With PBEsol, we obtain for Sc₂MnAgC (P4/mmm) (remark: not the ground state) a volume of the conventional unit cell of 76.56 Å³, a number of atoms in the cell of 5 and a volume per atom of 15.31 Å³. With r2SCAN+rVV10, we obtain for Ba₃B₂S₆ (C2/m) a volume of the conventional unit cell (Z = 2) of 576.0 Å³ and a volume per atom of 26.18 Å³. With PBE, we obtain for Ga₂AlP₃ (Imm2) a volume of the conventional unit cell of 254.2 Å³ and a number of atoms in the cell of 12. Calculations on NaFeWO5 (P212121) with r2SCAN+rVV10 yield a volume of the conventional unit cell (Z = 4) of 425.6 Å³. Calculations on Ir3In (Pm-3m) with MACE-MPA-0 (machine-learned potential) yield a volume of the conventional unit cell (4 atoms) of 63.17 Å³. Calculations on Sr₄BaO₅ (I4/mmm) with PBEsol yield a volume of the conventional unit cell of 353.2 Å³, a number of formula units Z of 2 and a volume per atom of 17.66 Å³. Calculations on Nb₃ZnN (Cmcm) with r²SCAN yield a volume of the conventional unit cell (20 atoms) of 288.8 Å³. Calculations on orthorhombic La₂CoO₄ with r2SCAN+U yield a volume of the conventional unit cell (Z = 4) of 390.0 Å³ and a volume per atom of 13.93 Å³. With r²SCAN, we obtain for Ir₈ZnAl₇ (Pm3̄m) a volume of the conventional unit cell (Z = 1) of 214.2 Å³ and a volume per atom of 13.39 Å³. Calculations on In₄AsPSb₂ (I4̄) with PET-OMAD-S (machine-learned potential) yield a volume of the conventional unit cell of 486.2 Å³, a number of formula units Z of 2 and a volume per atom of 30.39 Å³. With PET-MAD-S 1.6 (machine-learned potential), we obtain for CaIrGa₃ (I4mm) a volume of the conventional unit cell (Z = 2) of 193.6 Å³. With rev-vdW-DF2, we obtain for Ba₄O₃ (R3̄m) a volume of the conventional unit cell (hexagonal axes, Z = 3) of 540.1 Å³.